Computed values

When Si19C4 in P-43n is calculated with r²SCAN, the volume of the conventional unit cell (46 atoms) is 853.8 Å³ and the volume per atom is 18.56 Å³. When Y3Co8Cu in R3m is calculated with r²SCAN, the unit cell volume (hexagonal axes) is 525.6 Å³ and the number of atoms in the cell is 36. We ran PBEsol+D3(BJ) on AgCuAlGaSe4 in Pm and found that its cell volume V is 181.2 Å³ and its number of formula units Z is 1. When CsAgCdS2 in P2/c is calculated with PET-OMAD-S (machine-learned potential), the volume of the conventional unit cell is 273.1 Å³ and the number of formula units Z is 2. When SrY4Al5 in P4/mmm is calculated with r²SCAN, the conventional cell volume (Z = 1) is 246.5 Å³. We ran PBE on Zr3Si3N8 in R3 and found that its volume of the unit cell (hexagonal axes, Z = 3) is 505.1 Å³ and its volume per atom is 12.03 Å³. We ran PBEsol on SrTiO3 in P4mm and found that its cell volume (Z = 1) is 59.19 Å³. When Ti4CN3 in R-3m is calculated with PBEsol, the unit cell volume (hexagonal axes, 24 atoms) is 226.9 Å³. When CsB3O5 in P212121 is calculated with r2SCAN+rVV10, the unit cell volume (Z = 4) is 469.8 Å³. When CsBC7 in Amm2 is calculated with PET-OMat-S (machine-learned potential), the cell volume V is 269.4 Å³ and the number of formula units Z is 2. We ran r²SCAN on PtN2 in Pa-3 and found that its unit cell volume is 112.6 Å³ and its number of formula units Z is 4. We ran PBEsol on C5Si3 in Amm2 and found that its unit-cell volume is 153.4 Å³ and its number of formula units Z is 2. We ran HSE06 on K3Zn7InSn6Sb10 in R3c and found that its unit cell volume (hexagonal axes, 162 atoms) is 4986 Å³. We ran SCAN+rVV10 on FrRbK2OCl2 in I4mm and found that its cell volume V (Z = 2) is 442.6 Å³. When ThNi8BeSi4 in I4/mcm is calculated with r²SCAN, the cell volume V is 670.3 Å³ and the number of atoms in the cell is 56. We ran PBEsol+D3(BJ) on K2MgCdAs2 in P-4m2 and found that its volume of the unit cell is 150.0 Å³, its number of formula units Z is 1 and its volume per atom is 25.00 Å³. We ran r²SCAN on La3ScAl4O12 in Im-3m and found that its volume of the unit cell is 419.4 Å³ and its number of atoms in the cell is 40. We ran GFN1-xTB (tight binding) on Sn2Ge3Si3 in Amm2 and found that its volume of the unit cell is 403.9 Å³ and its number of atoms in the cell is 16. When Lu2S3O in Cm is calculated with HSE06, the unit cell volume (12 atoms) is 240.0 Å³. When Cu in Fm-3m is calculated with MACE-MPA-0 (machine-learned potential), the unit-cell volume (4 atoms) is 48.22 Å³ and the volume per atom is 12.06 Å³. We ran PBEsol on NbMoCo2 in Cmmm and found that its volume of the conventional unit cell (8 atoms) is 104.0 Å³. When NbRu3RhGa3 in R-3m is calculated with PBEsol, the unit cell volume (hexagonal axes, 24 atoms) is 333.1 Å³ and the volume per atom is 13.88 Å³. When Li4ScMgBi3 in R3m is calculated with r2SCAN+rVV10, the cell volume V (hexagonal axes) is 604.8 Å³ and the number of formula units Z is 3. We ran PBE on wurtzite CdS in P63mc and found that its cell volume V is 104.1 Å³, its number of formula units Z is 2 and its volume per atom is 26.04 Å³. We ran r2SCAN+D3 on La2MgTiO6 in P21/c and found that its cell volume V (Z = 2) is 241.4 Å³ and its volume per atom is 12.07 Å³. We ran r²SCAN on CsAuCd4As2 in R-3m and found that its unit cell volume (hexagonal axes) is 678.5 Å³ and its number of atoms in the cell is 24. When InScAl3N5 in R3m is calculated with MACE-MPA-0 (machine-learned potential), the unit-cell volume (hexagonal axes) is 374.6 Å³, the number of formula units Z is 3 and the volume per atom is 12.49 Å³. We ran PET-MAD-S 1.6 (machine-learned potential) on Ni2NF in P-4m2 and found that its unit cell volume (Z = 1) is 40.70 Å³ and its volume per atom is 10.17 Å³. We ran r2SCAN+D3(BJ) on S in C2221 and found that its cell volume V (8 atoms) is 197.3 Å³. We ran r2SCAN+rVV10 on AgCuIn2Se4 in I-42m and found that its unit cell volume (Z = 2) is 412.8 Å³. When WZ InAs is calculated with PBE+D3(BJ), the conventional cell volume (4 atoms) is 115.6 Å³. We ran r2SCAN+rVV10 on Sc3SbTe3 in P21/m and found that its unit cell volume is 401.1 Å³ and its number of atoms in the cell is 14.